When Mg32SnC15 in Im-3m, No. 229 is calculated with HSE06 hybrid DFT, the unit-cell volume (96 atoms) is 1340 Å³.
When HfCo4Ga3 in P4/mmm, No. 123 is calculated with DFT (PBEsol), the conventional cell volume (Z = 1) is 98.15 Å³.